Calculated properties

Q: What does r²SCAN give for CoCu6GeS8 (space group F-43m, No. 216)?
A: The unit cell volume is 1124 Å³, the number of formula units Z is 4 and the volume per atom is 17.57 Å³.

Q: What does r²SCAN give for O4TiTl4 (space group P21/m, No. 11)?
A: The unit cell volume (18 atoms) is 393.8 Å³.

Q: What does PBEsol give for SnCd3STe3 (space group P3m1)?
A: The cell volume (8 atoms) is 260.7 Å³.

Task: estimate the r²SCAN result for CoNi2Si5W (space group P3m1, No. 156).
Answer: unit cell volume (Z = 1) 119.3 Å³

Task: estimate the r²SCAN result for Al5Pt (space group I4/mcm, No. 140).
Answer: cell volume 403.0 Å³ and number of formula units Z 4

Task: estimate the PET-OMat-S (machine-learned potential) result for HfO4V (space group Cmmm, No. 65).
Answer: conventional cell volume 138.4 Å³ and number of atoms in the cell 12

Q: What does r2SCAN+D3(BJ) give for ordered Ga0.2Al0.8Sb (space group R3m, No. 160)?
A: The unit cell volume (hexagonal axes) is 867.4 Å³ and the number of atoms in the cell is 30.

Task: estimate the r2SCAN+rVV10 result for S4SnSr3 (space group Pmm2, No. 25).
Answer: volume of the conventional unit cell (8 atoms) 213.9 Å³

Task: estimate the HSE06 result for BiO7SbTe2 (space group C2/c, No. 15).
Answer: cell volume 758.0 Å³ and number of formula units Z 4

Q: What does PET-OMat-S (machine-learned potential) give for O8Si3Ti (space group P2/m, No. 10)?
A: The volume of the unit cell is 104.2 Å³ and the number of atoms in the cell is 12.

Q: What does PBE give for LuGe2NbO8 (space group I-4m2)?
A: The cell volume (Z = 2) is 289.1 Å³.

Q: What does MACE-MPA-0 (machine-learned potential) give for YSc4Ir5 (space group P4/mmm)?
A: The unit-cell volume is 174.6 Å³ and the number of atoms in the cell is 10.

Q: What does PBEsol+SOC give for AlGa3Sb4 (space group P-43m, No. 215)?
A: The volume of the unit cell is 230.3 Å³ and the number of formula units Z is 1.

Task: estimate the r²SCAN result for cubic perovskite Br3CdCs.
Answer: volume of the unit cell (5 atoms) 170.9 Å³

Q: What does r²SCAN give for IrRuTi3 (space group I4mm, No. 107)?
A: The unit cell volume is 149.2 Å³ and the number of atoms in the cell is 10.

Task: estimate the PET-OMat-S (machine-learned potential) result for Ba2GeMg6Si2 (space group Cm, No. 8).
Answer: unit cell volume (Z = 4) 1155 Å³ and volume per atom 26.24 Å³